Computed values

| Compound | Space group | Theory | Result |
|---|---|---|---|
| C8H10N2O2 | No. 4 | r²SCAN+rVV10 | electrons per atom (filled shells, N 2p) 3.7; band centre from the valence band top (filled shells, N 2p) -5.18 eV |
| Ti2CuZn | No. 123 | r2SCAN | electrons per atom (filled shells, Ti 3d) 3.1; band centre from the Fermi level (filled shells, Ti 3d) -1.47 eV; electrons per atom (filled shells, Cu 3d) 9.7; band centre from the Fermi level (filled shells, Cu 3d) -3.29 eV; electrons per atom (filled shells, Zn 3d) 9.9; band centre from the Fermi level (filled shells, Zn 3d) -7.22 eV |
| calcite (CaCO3) | - | r2SCAN | electrons per atom (filled shells, C 2p) 1.4; band centre from the valence band top (filled shells, C 2p) -5.83 eV; electrons per atom (filled shells, O 2p) 4.9; band centre from the valence band top (filled shells, O 2p) -2.98 eV |
| La2HfIr4Si3 | No. 115 | r2SCAN | electrons per atom (filled shells, Ir 5d) 8.0; band centre from the Fermi level (filled shells, Ir 5d) -3.31 eV; electrons per atom (filled shells, Si 3p) 2.8; band centre from the Fermi level (filled shells, Si 3p) -4.03 eV |
| ZnGa | No. 63 | r2SCAN | electrons per atom (filled shells, Zn 3d) 10; band centre from the Fermi level (filled shells, Zn 3d) -7.97 eV; electrons per atom (filled shells, Ga 4s) 1.3; band centre from the Fermi level (filled shells, Ga 4s) -6.12 eV; electrons per atom (filled shells, Ga 4p) 2.3; band centre from the Fermi level (filled shells, Ga 4p) -4.25 eV |
| LaAu2 | No. 191 | r2SCAN | electrons per atom (filled shells, La 5d) 2.1; band centre from the Fermi level (filled shells, La 5d) -2.76 eV; electrons per atom (filled shells, La 4f) 0.2; band centre from the Fermi level (filled shells, La 4f) -2.24 eV; electrons per atom (filled shells, Au 5d) 9.6; band centre from the Fermi level (filled shells, Au 5d) -4.68 eV |
| Y8IrGa2 | No. 12 | r2SCAN | electrons per atom (filled shells, Y 4d) 2.0; band centre from the Fermi level (filled shells, Y 4d) -1.45 eV; electrons per atom (filled shells, Ir 5d) 8.1; band centre from the Fermi level (filled shells, Ir 5d) -2.84 eV; electrons per atom (filled shells, Ga 4s) 1.2; band centre from the Fermi level (filled shells, Ga 4s) -6.27 eV |
| Y6PtSn2 | No. 189 | r2SCAN | electrons per atom (filled shells, Sn 5p) 3.2; band centre from the Fermi level (filled shells, Sn 5p) -2.00 eV |
| SrAgIn2 | No. 166 | r2SCAN | electrons per atom (filled shells, Ag 4d) 9.8; band centre from the Fermi level (filled shells, Ag 4d) -5.00 eV; electrons per atom (filled shells, In 5s) 1.4; band centre from the Fermi level (filled shells, In 5s) -5.14 eV; electrons per atom (filled shells, In 5p) 2.5; band centre from the Fermi level (filled shells, In 5p) -1.97 eV |
| Sr6RhPt2 | No. 162 | r2SCAN | electrons per atom (filled shells, Rh 4d) 9.2; band centre from the Fermi level (filled shells, Rh 4d) -1.42 eV; electrons per atom (filled shells, Pt 5d) 9.6; band centre from the Fermi level (filled shells, Pt 5d) -2.74 eV |
| NaTl2AgF6 | R3 | r2SCAN | electrons per atom (filled shells, Tl 6s) 1.2; band centre from the valence band top (filled shells, Tl 6s) -3.52 eV; electrons per atom (filled shells, Tl 6p) 0.5; band centre from the valence band top (filled shells, Tl 6p) -3.82 eV; electrons per atom (filled shells, Ag 4d) 9.9; band centre from the valence band top (filled shells, Ag 4d) -0.63 eV |
| YSc2Au | No. 63 | r2SCAN | electrons per atom (filled shells, Y 4d) 2.2; band centre from the Fermi level (filled shells, Y 4d) -1.26 eV; electrons per atom (filled shells, Sc 3d) 1.8; band centre from the Fermi level (filled shells, Sc 3d) -1.22 eV; electrons per atom (filled shells, Au 5d) 9.5; band centre from the Fermi level (filled shells, Au 5d) -5.33 eV |
| Ti5Ni7 | No. 164 | r2SCAN | electrons per atom (filled shells, Ti 3d) 2.9; band centre from the Fermi level (filled shells, Ti 3d) -1.96 eV; electrons per atom (filled shells, Ni 3d) 8.8; band centre from the Fermi level (filled shells, Ni 3d) -2.46 eV |
| Tl5Nb2Cl12 | C2/m | r²SCAN+rVV10 | electrons per atom (filled shells, Tl 6s) 1.9; band centre from the valence band top (filled shells, Tl 6s) -4.23 eV; electrons per atom (filled shells, Tl 6p) 0.8; electrons per atom (filled shells, Nb 4d) 3.6; electrons per atom (filled shells, Cl 3p) 5.3; band centre from the valence band top (filled shells, Cl 3p) -3.56 eV |
| CuNbTe2 | No. 11 | r2SCAN | electrons per atom (filled shells, Te 5p) 4.3; band centre from the Fermi level (filled shells, Te 5p) -3.57 eV |
| La2Rh4Sn3Ge | No. 115 | r2SCAN | electrons per atom (filled shells, Sn 5s) 1.3; band centre from the Fermi level (filled shells, Sn 5s) -7.90 eV; electrons per atom (filled shells, Sn 5p) 2.6; band centre from the Fermi level (filled shells, Sn 5p) -3.04 eV; electrons per atom (filled shells, Ge 4s) 1.4; band centre from the Fermi level (filled shells, Ge 4s) -8.76 eV |